{"compound": "Rb6HBr3F2", "space_group": "C2/m", "method": "r2SCAN+rVV10 shifted to the HSE06 gap", "real part of the refractive index for E ∥ a at 589 nm": 1.60, "n (E ∥ b, λ = 589 nm)": 1.60, "index of refraction at 589 nm for light polarized perpendicular to the ab-plane": 1.62}
{"compound": "non-crystalline C48B42Si10 (2.847 g/cm3)", "method": "r2SCAN+rVV10", "remark": "a learned potential made the glass; the glass is under strong stress", "specific heat capacity in the harmonic approximation at 100 K [J/g·K]": 0.131, "specific heat capacity in the harmonic approximation at 150 K [J/g·K]": 0.303, "specific heat capacity in the harmonic approximation at 200 K [J/g·K]": 0.494, "specific heat capacity in the harmonic approximation at 250 K [J/g·K]": 0.682, "specific heat capacity in the harmonic approximation at 300 K [J/g·K]": 0.853, "specific heat capacity in the harmonic approximation at 400 K [J/g·K]": 1.13}
{"compound": "amorphous Sc0.6Ta0.4O1.9/GaN insulator-semiconductor interface", "method": "r2SCAN with hybrid band edges", "remark": "a learned potential made the glass", "valence band step from the insulator to the semiconductor [eV]": 1.05}
{"compound": "EuNi2Cu3", "space_group": "P6/mmm", "method": "r²SCAN", "unscreened Drude plasma energy [eV]": 4.15, "lowest principal unscreened plasma frequency [eV]": 4.01, "−ε1/ε2 at 633 nm": 0.42, "percentage of solar radiation absorbed by an opaque slab [%]": 36, "visible light transmittance of a 10 nm film [%]": 29, "hyperbolic spectral bandwidth Δ(ħω) [eV]": 0.00}
{"compound": "Y5Ru4Pd", "space_group": "P4/mmm", "method": "r²SCAN", "Y 4d PDOS at EF (states/eV/Y atom)": 0.38, "Ru 4d PDOS at EF (states/eV/Ru atom)": 0.46, "Pd 4d PDOS at EF (states/eV/Pd atom)": 0.087}
{"compound": "NaAgF6", "space_group": "R-3", "system": "+1% uniaxial strain along [1-100]", "method": "r²SCAN", "lowest ω_opt(Γ) (< 0 if imaginary) [cm⁻¹]": 91.90, "mean electronic dielectric constant ε∞": 2.708, "directionally averaged long-wavelength refractive index": 1.645}
{"compound": "Sr2LaAg2", "space_group": "P4/mbm", "method": "r²SCAN", "real part of the dielectric function at 633 nm": -5.9, "ε2 at 633 nm": 13}
{"compound": "tetragonal thallium indium selenide", "method": "SCAN", "bulk elastic modulus [GPa]": 29}
{"compound": "Hg3TeS2", "space_group": "Cc", "system": "point defect V_Te, in the growth limit that most favours this defect", "method": "r2SCAN+rVV10 with HSE06 band edges", "remark": "further charges may be stable", "defect formation energy E^f for a mid-gap Fermi level [eV]": 0.20}
{"compound": "NbN(100) contact to ML MoSe2", "method": "r2SCAN+rVV10", "equilibrium interlayer distance deq [Å]": 2.89, "WF of the contact [eV]": 3.13, "vacuum level (VL) shift due to the added sheet [eV]": 1.03}
{"compound": "CsCrO2", "space_group": "Fd-3m", "method": "PBEsol", "remark": "without LO-TO splitting", "highest optical phonon frequency at Γ [cm⁻¹]": 651}
{"compound": "MgMoN2", "space_group": "P63/mmc", "system": "biaxially strained by +3% in the (10-10) plane", "method": "r²SCAN", "static dielectric constant κ": 16.6}
{"compound": "bcc V(110) grown on tetragonal Pd4Se(001)", "method": "r2SCAN+rVV10", "work of separation (WoS) [J m-2]": 5.07, "smallest cross-interface atomic separation [Å]": 2.45, "work function of the film minus that of the substrate [eV]": 0.23}
{"compound": "AgCu", "space_group": "P4/mmm", "system": "[100] axis strained uniaxially by -2%", "method": "HSE06", "computed Eg [eV]": 0.00}
{"compound": "Cs2Cu3AcF12", "space_group": "R-3m", "method": "r²SCAN", "local magnetic moment on Cu [μB]": 0.95}
{"compound": "Ti4Ir5In", "space_group": "P4/mmm", "method": "r²SCAN", "computed Eg [eV]": 0.00}